DFT results

compound; symmetry; theory; result
Fe(IO3)3; P63; DFT (r2SCAN); VB1–VB2 splitting in the spin channel of the VBM 0.00 eV
Ca3Mo2O7; Cc; r²SCAN+U; VB1–VB2 splitting in the spin channel of the VBM 0.01 eV
MnIn(BO3)2; P-1; r²SCAN+U; VB1–VB2 splitting in the spin channel of the VBM 0.67 eV
Fr2SbF8; C2/m; DFT (r2SCAN); "VB1–VB2 splitting in the spin channel of the VBM 0.08 eV; absolute VBM↑–VBM↓ separation 0.31 eV"
K2TbPuTe4; P2/m; r²SCAN+rVV10; VB1–VB2 splitting in the spin channel of the VBM 0.10 eV
MgRu2O6; P42/mnm; DFT (r2SCAN); VB1–VB2 splitting in the spin channel of the VBM 0.00 eV
Ba2NiIrO6; Fm-3m; r²SCAN+U; VB1–VB2 splitting in the spin channel of the VBM 0.00 eV
Na2AgU2Se6; C2/m; r²SCAN+rVV10; VB1–VB2 splitting in the spin channel of the VBM 0.57 eV
BaNiF5; Immm; r²SCAN+U; VB1–VB2 splitting in the spin channel of the VBM 0.07 eV
BaCaFe4O8; P-31m; r²SCAN+U; VB1–VB2 splitting in the spin channel of the VBM 0.00 eV
C10H12Cl2CuO6; C2/c; r²SCAN+rVV10; VB1–VB2 splitting in the spin channel of the VBM 0.00 eV
EuAlF6; Fm-3m; DFT (r2SCAN); "VB1–VB2 splitting in the spin channel of the VBM 0.00 eV; absolute VBM↑–VBM↓ separation 1.24 eV"
LiTlPdF6; P42nm; DFT (r2SCAN); VB1–VB2 splitting in the spin channel of the VBM 0.00 eV
Ni3(SeO3)3·H2O; P-1; r²SCAN+U; VB1–VB2 splitting in the spin channel of the VBM 0.07 eV
Ba2AmTiO6; Fm-3m; DFT (r2SCAN); VB1–VB2 splitting in the spin channel of the VBM 0.31 eV
ZnCr2O4; Fd-3m; r²SCAN+U; VB1–VB2 splitting in the spin channel of the VBM 0.00 eV
Li2MgVF6; R3; r²SCAN+U; VB1–VB2 splitting in the spin channel of the VBM 0.00 eV
MnGa2Se4; I-4; DFT (r2SCAN); VB1–VB2 splitting in the spin channel of the VBM 0.05 eV
Rb2Na2CmO4; C2/m; DFT (r2SCAN); VB1–VB2 splitting in the spin channel of the VBM 0.22 eV
ZnNiSi2O6; C2/c; r²SCAN+U; VB1–VB2 splitting in the spin channel of the VBM 0.00 eV
KAg2CeCl8; P-1; r²SCAN+rVV10; VB1–VB2 splitting in the spin channel of the VBM 0.07 eV
Tl3Ce2PrS6; C2/m; r²SCAN+rVV10; "VB1–VB2 splitting in the spin channel of the VBM 0.00 eV; absolute VBM↑–VBM↓ separation 1.03 eV"
Mg30ZnCrO32; P4/mmm; r²SCAN+U; VB1–VB2 splitting in the spin channel of the VBM 1.73 eV
Li2LaNpO2Se2; P4mm; DFT (r2SCAN); VB1–VB2 splitting in the spin channel of the VBM 0.00 eV